Simulation summary

Task: estimate the DFT (PBEsol) result for MnCu4In [P63mc].
Answer: electron phonon coupling lambda (carriers by spin, minority) 0.089 and transport electron phonon coupling (carriers by spin, minority) 0.094

Task: estimate the r²SCAN+U result for CoTcF₆ [R3̄].
Answer: electron mass (in the ab plane) 12 m_e and electron mass (along c) 46 m_e

Q: What does r2SCAN meta-GGA give for P₂Se [P3̄m1]?
A: The density of states within about 0.2 eV of the Fermi level is 0.071 states/eV per atom.

Q: What does DFT (PBEsol) give for SrMgScPt2 [I-4m2] (on the lattice of SrMgTiPt2)?
A: The density of states within about 0.2 eV of the Fermi level is 0.445 states/eV per atom.

Task: estimate the r2SCAN meta-GGA result for MgTiZn [P4/nmm].
Answer: net moment 0.0 μB per atom

Task: estimate the r2SCAN meta-GGA result for Ti₂W₃N₅ [C2/m].
Answer: density 11.02 g/cm³, cohesive energy 6.67 eV/atom and states at Fermi level 0.29 per eV per atom

Task: estimate the MACE-MPA-0 (machine-learned potential) result for RuNiP [P6̄2m].
Answer: energy of formation -0.5 eV per atom

Task: estimate the r²SCAN+rVV10 shifted to the HSE06 gap result for C17H14O5S [P-1].
Answer: refractive index at 589 nm (at 34° from a) 1.59, refractive index at 589 nm (along c) 1.85 and refractive index at 589 nm (at 48° from b) 2.06

Task: estimate the r²SCAN+rVV10 result for Cu₂GaAlTe₄ [I4̄].
Answer: lattice thermal conductivity along a at 300 K by the Boltzmann equation in r2SCAN 12.19 W/(m K), lattice thermal conductivity along b at 300 K by the Boltzmann equation in r2SCAN 12.19 W/(m K), lattice thermal conductivity along c at 300 K by the Boltzmann equation in r2SCAN 12.00 W/(m K), free path beyond which half of the heat is carried at 300 K by the Boltzmann equation in r2SCAN 272.1 nm, mean lattice thermal conductivity with one isotope of each element at 300 K by the Boltzmann equation in r2SCAN 12.38 W/(m K) and share of the heat-carrying phonons' scattering that is by four-phonon collisions at 300 K by the Boltzmann equation in r2SCAN 16.3 %

Task: estimate the r²SCAN+U result for Na₃Y₂MoO₆ [C2/m].
Answer: electron mass (along b) 0.99 m_e and electron mass (along a) 1.0 m_e

Task: estimate the DFT (PBEsol) result for NaRhS₂ [P3̄m1].
Answer: mean electron mass 0.36 electron masses

Task: estimate the r2SCAN meta-GGA result for SrCaAu₄Sn₂ [R3̄m].
Answer: reflectance (450 nm) 56 %, reflectance (550 nm) 73 %, reflectance (633 nm) 75 % and reflectance (650 nm) 75 %

Q: What does r²SCAN+rVV10 shifted to the HSE06 gap give for C₁₁H₄O₃S₂ [P2₁]?
A: The refractive index at long wavelengths is 2.22, the electronic permittivity is 4.92, the refractive index at 589 nm is 2.43, the birefringence at long wavelengths is 0.962, the birefringence at 589 nm is 1.487 and the onset of direct absorption at 1 per μm is 1.78 eV.

Q: What does r2SCAN meta-GGA give for SrCa₂YAu₄ [R3̄m]?
A: The absorption of a small sphere in water (400 to 700 nm) is 35 μm²/μm³ and the absorption of a small sphere in water (700 to 1350 nm) is 5.4 μm²/μm³.

Task: estimate the r²SCAN+rVV10 shifted to the HSE06 gap result for Rb₄AuH₃ [Pmmm].
Answer: refractive index at long wavelengths 1.80, electronic permittivity 3.23, refractive index at 589 nm 1.90, birefringence at long wavelengths 0.024, birefringence at 589 nm 0.045 and Abbe number 8.7

Task: estimate the r²SCAN+U result for NaMn₂VF₈ [Cmmm].
Answer: energy of formation -3.1 eV per atom

Task: estimate the r²SCAN+U result for Zn₂NiAsO₆ [C2/c] (remark: without LO-TO splitting).
Answer: top optical phonon 742 cm⁻¹

Q: What does r2SCAN meta-GGA give for C14 Laves phase ScRe₂?
A: The interband ε2 (3 eV) is 17 and the interband ε2 (5 eV) is 12.

Task: estimate the r²SCAN+rVV10 result for Ca₂ZnSb₂ [Cmc2₁].
Answer: bulk modulus 40 GPa

Task: estimate the r²SCAN+rVV10 shifted to the HSE06 gap result for C₁₆H₁₂CdCl₂N₄O₂ [C2/c].
Answer: refractive index at long wavelengths 1.86, electronic permittivity 3.45, refractive index at 589 nm 1.92, birefringence at long wavelengths 0.387, birefringence at 589 nm 0.452 and Abbe number 18

Q: What does r²SCAN with HSE06 band edges give for S on B's site in CuBSeS [Cc]?
A: The transition level above valence band (-1/-2) is 1.70 eV, the transition level below conduction band (-1/-2) is 0.68 eV, the transition level above valence band (-2/-3) is 2.17 eV and the transition level below conduction band (-2/-3) is 0.21 eV.

Q: What does HSE06 hybrid DFT give for MnAlH6 [R-3] (remark: doubtful: it relaxed to a cell whose proportions differ from the given one's by over 8%)?
A: The lowest optical phonon at the zone centre (negative if imaginary) is 191.6 cm⁻¹.

Q: What does r²SCAN+rVV10 give for K2GeH6 [Fm-3m]?
A: The energy of formation is -0.1 eV per atom.

Task: estimate the r2SCAN meta-GGA result for Ba2Pt2Ag [Immm].
Answer: interband ε2 (0.5 eV) 18, interband ε2 (0.75 eV) 24, interband ε2 (1 eV) 20, interband ε2 (1.25 eV) 12, interband ε2 (1.5 eV) 9.9 and interband ε2 (2 eV) 14